Simulation summary

HfNb$_3$O$_8$ (R-3m) was studied in GGA-PBEsol, where its unit cell volume (hexagonal axes, 36 atoms) equals 367.1 Å³.
Within GGA-PBEsol, SrPdNiZn (R3m) is found to have a unit cell volume (hexagonal axes, Z = 3) of 244.8 Å³.
LiF2H (P63/mmc) was studied in TM, where its unit cell volume (Z = 2) equals 65.07 Å³.
Within GGA-PBEsol, MgPbO$_3$ (R3c) is found to have a unit cell volume (hexagonal axes) of 363.5 Å³, a number of atoms in the cell of 30 and a volume per atom of 12.12 Å³.
Within r2SCAN+D3(BJ)-ATM, TaWMoAs$_3$ (R3) is found to have a unit cell volume (hexagonal axes) of 295.2 Å³ and a number of formula units Z of 3.
Within r2SCAN+rVV10, MnNb$_3$Se$_8$ (P-6m2) is found to have a unit cell volume of 263.6 Å³ and a number of atoms in the cell of 12.
Within r2SCAN+rVV10, Bi$_9$Sb (Cm) is found to have a unit cell volume of 702.6 Å³ and a number of formula units Z of 2.
Within r²SCAN, URuPtGaSi (P4/nmm) is found to have a unit cell volume of 175.6 Å³ and a number of formula units Z of 2.
Pt4GeSi (Pmmn) was studied in MACE-MPA-0 (machine-learned potential) (remark: doubtful: it relaxed to a cell whose proportions differ from the given one's by over 8%), where its unit cell volume equals 184.5 Å³ and its number of formula units Z equals 2.
MgNbCuNi (F-43m) was studied in SevenNet-l3i5 (machine-learned potential), where its unit cell volume (Z = 4) equals 230.9 Å³ and its volume per atom equals 14.43 Å³.
ScAlSi$_2$O$_7$ (C2) was studied in GGA-PBE, where its unit cell volume (22 atoms) equals 235.8 Å³.
Within r²SCAN, MgGeP$_2$ (R3m) is found to have a unit cell volume (hexagonal axes) of 269.5 Å³, a number of atoms in the cell of 12 and a volume per atom of 22.46 Å³.
Within r2SCAN+rVV10, LuYO$_2$(O$_2$) (Cm) is found to have a unit cell volume of 148.6 Å³ and a number of formula units Z of 2.
Sr$_4$Au$_2$In$_5$ (P2/m) was studied in r²SCAN, where its unit cell volume (11 atoms) equals 326.0 Å³ and its volume per atom equals 29.64 Å³.
Nb$_8$In (I4/mmm) was studied in PET-OMAD-S (machine-learned potential), where its unit cell volume (18 atoms) equals 324.3 Å³.
Within GGA-PBEsol, cristobalite-type BPO4 (I-4) is found to have a unit cell volume of 122.3 Å³, a number of atoms in the cell of 12 and a volume per atom of 10.19 Å³.
Within r²SCAN, EuMgF4 (Cmcm) is found to have a unit cell volume of 322.1 Å³, a number of formula units Z of 4 and a volume per atom of 13.42 Å³.
La$_3$Pd$_3$Zn$_8$ (Immm) was studied in r²SCAN, where its unit cell volume equals 534.8 Å³ and its number of formula units Z equals 2.
Within r2SCAN+rVV10, K$_2$ThBi$_2$ (R-3m) is found to have a unit cell volume (hexagonal axes, Z = 3) of 601.5 Å³.
Within GGA-PBE, tetragonal SrTiO$_3$ is found to have a unit cell volume of 244.4 Å³ and a number of formula units Z of 4.
Within MACE-MPA-0 (machine-learned potential), Ni$_3$Mo$_2$Al (P4/mmm) is found to have a unit cell volume of 76.17 Å³, a number of formula units Z of 1 and a volume per atom of 12.69 Å³.
Nb$_4$B$_2$SnSe (Amm2) was studied in SevenNet-l3i5 (machine-learned potential), where its unit cell volume equals 257.5 Å³ and its number of atoms in the cell equals 16.
ZrNiCuAl (P-6m2) was studied in GGA-PBEsol, where its unit cell volume equals 117.1 Å³ and its number of atoms in the cell equals 8.
Cu2HfGa (P63/mmc) was studied in r²SCAN, where its unit cell volume equals 118.6 Å³ and its number of atoms in the cell equals 8.
In3GaSe4 (Cm) was studied in MACE-MPA-0+D3(BJ) (machine-learned potential), where its unit cell volume equals 462.3 Å³ and its number of formula units Z equals 2.
Within r2SCAN+rVV10, C$_{10}$H$_{12}$F$_4$I$_2$N$_2$O$_2$ (P2$_1$/c) is found to have a unit cell volume of 729.0 Å³ and a number of atoms in the cell of 64.
Within MACE-MPA-0 (machine-learned potential), La2OSe2 (Ibam) is found to have a unit cell volume (20 atoms) of 486.7 Å³.
RuIr$_2$Si$_2$ (P-3m1) was studied in r²SCAN, where its unit cell volume (Z = 1) equals 69.95 Å³.
Nb3Ru (Immm) was studied in PET-OMAD-S (machine-learned potential), where its unit cell volume equals 131.4 Å³, its number of formula units Z equals 2 and its volume per atom equals 16.43 Å³.
Within r2SCANh, Ca$_2$Sn$_3$O$_8$ (C2/m) is found to have a unit cell volume (26 atoms) of 357.2 Å³ and a volume per atom of 13.74 Å³.
Mg$_4$Ag$_2$Au$_4$InPb (P2/m) was studied in PET-OMat-S (machine-learned potential), where its unit cell volume equals 235.9 Å³ and its number of formula units Z equals 1.
Ba$_2$ZrNbO$_6$ (Fm-3m) was studied in PET-OMAD-S (machine-learned potential), where its unit cell volume (Z = 4) equals 564.0 Å³.